DFT results

## tetragonal Al5 Co1 Cu2 Ni2 in P4mm, #99
PET-OMat-S (machine-learned potential) results
volume of the unit cell (Z = 1): 124.0 Å³
volume per atom: 12.40 Å³